Simulation summary

Within DFT-PBE, Ba3Ta5N10 in C2/m, #12 is found to have a cell volume V (Z = 2) of 554.8 Å³.
Within HSE06+D3(BJ), ZrS2 in Cmc2_1, #36 is found to have a conventional cell volume (Z = 4) of 259.8 Å³.
Pd5Sn in C2/m, #12 was studied in hybrid DFT (HSE06), where its unit cell volume equals 187.0 Å³, its number of atoms in the cell equals 12 and its volume per atom equals 15.58 Å³.
Within HISS, InSnGaTe3 in Fmm2, #42 is found to have a cell volume (24 atoms) of 697.0 Å³ and a volume per atom of 29.04 Å³.
NaLi2Rh3O6 in R-3, #148 was studied in DFT-PBEsol, where its volume of the conventional unit cell (hexagonal axes) equals 367.0 Å³ and its number of atoms in the cell equals 36.
CaPt(BO3)2 in R-3 was studied in DFT (r2SCAN), where its unit cell volume (hexagonal axes) equals 318.9 Å³ and its number of atoms in the cell equals 30.
Within BLYP, Sb3Al2P3As2 in Imm2, #44 is found to have a volume of the conventional unit cell of 572.1 Å³ and a number of formula units Z of 2.
CoBr2 in P-3m1, #164 was studied in LAK, where its cell volume V (3 atoms) equals 78.12 Å³ and its volume per atom equals 26.04 Å³.
BaPbS2 in R-3m, #166 was studied in PET-MAD-S 1.6+D3(BJ) (machine-learned potential), where its cell volume V (hexagonal axes, 12 atoms) equals 351.6 Å³ and its volume per atom equals 29.30 Å³.
Within PET-OMAD-S (machine-learned potential), Nb2Ru in I4/mmm, #139 is found to have a cell volume V (Z = 2) of 97.26 Å³.
Within DFT-PBEsol, Ge3Sn4C3 in R3m, #160 is found to have a unit cell volume (hexagonal axes, Z = 3) of 565.9 Å³.
C14H4S12 in P-1 was studied in r2SCAN+D3(BJ), where its cell volume (30 atoms) equals 454.6 Å³ and its volume per atom equals 15.15 Å³.